Computed values

1. amorphous Ti57Cu33B10: DFT (r2SCAN) (remark: a learned potential made the glass) density of states at the Fermi level 0.89 per eV per atom, bare linear-in-T coefficient of the electronic specific heat 2.5 ×10⁻⁴ k_B/K per atom
2. SrAl2SnSi (P3m1): DFT (r2SCAN) energy above the convex hull 54 meV atom⁻¹, crystal binding energy relative to isolated atoms 3.69 eV/atom, density of states at the Fermi level 0.16 per eV per atom, bare Sommerfeld coefficient 1.85 mJ/(mol K²), calculated density 3.79 g/cm^3, heat of formation with spin-orbit effects included -0.307 eV/atom
3. Ti3Fe6In2Ga (Immm): PBEsol+DMFT Sommerfeld coefficient 74.52 mJ/(mol K²)
4. BiNiTeO6 (P-31c): r2SCAN+U energy above the convex hull 8 meV atom⁻¹, density of states at the Fermi level 0.22 per eV per atom, bare Sommerfeld coefficient 4.59 mJ/(mol K²), calculated density 7.24 g/cm^3, heat of formation with spin-orbit effects included -1.159 eV/atom
5. YNi4Au3O12 (Im-3): r2SCAN+U energy above the convex hull 0.0 meV atom⁻¹, density of states at the Fermi level 0.17 per eV per atom, bare Sommerfeld coefficient 8.0 mJ/(mol K²), calculated density 9.01 g/cm^3, heat of formation with spin-orbit effects included -1.135 eV/atom
6. YFe2Ge2 (I4/mmm), on the lattice of YPt2Ge2: PBEsol+DMFT Sommerfeld coefficient 37.720 mJ/(mol K²); vs expt.: unstrained YFe2Ge2 (ThCr2Si2 type, I4/mmm): Sommerfeld coefficient = 100 mJ/(mol K²) (heat capacity)
7. Sr2MgAg3Ga4 (P-4m2): DFT (r2SCAN) energy above the convex hull 99 meV atom⁻¹, crystal binding energy relative to isolated atoms 2.84 eV/atom, density of states at the Fermi level 0.51 per eV per atom, bare Sommerfeld coefficient 11.9 mJ/(mol K²), calculated density 5.98 g/cm^3
8. MgPtZn2 (Fm-3m): DFT (r2SCAN) energy above the convex hull 57 meV atom⁻¹, crystal binding energy relative to isolated atoms 3.07 eV/atom, density of states at the Fermi level 0.27 per eV per atom, bare Sommerfeld coefficient 2.52 mJ/(mol K²), calculated density 9.83 g/cm^3, heat of formation with spin-orbit effects included -0.478 eV/atom
9. Ti8NiAu3 (P4/mmm): DFT (r2SCAN) energy above the convex hull 61 meV atom⁻¹, crystal binding energy relative to isolated atoms 4.71 eV/atom, density of states at the Fermi level 0.49 per eV per atom, bare Sommerfeld coefficient 13.8 mJ/(mol K²), calculated density 8.74 g/cm^3, heat of formation with spin-orbit effects included -0.364 eV/atom
10. Rb4AmO4 (C2/m): r2SCAN+rVV10 energy above the convex hull 17 meV atom⁻¹, crystal binding energy relative to isolated atoms 3.82 eV/atom, density of states at the Fermi level 0.33 per eV per atom, bare Sommerfeld coefficient 7.11 mJ/(mol K²), calculated density 4.28 g/cm^3, heat of formation with spin-orbit effects included -1.947 eV/atom
11. Sc6Zn2CN (Fm-3m): DFT (r2SCAN) energy above the convex hull 13 meV atom⁻¹, crystal binding energy relative to isolated atoms 4.76 eV/atom, density of states at the Fermi level 0.77 per eV per atom, bare Sommerfeld coefficient 18.1 mJ/(mol K²), calculated density 4.04 g/cm^3
12. CrIr2Rh (I-4m2): PBEsol+DMFT Sommerfeld coefficient 24.448 mJ/(mol K²)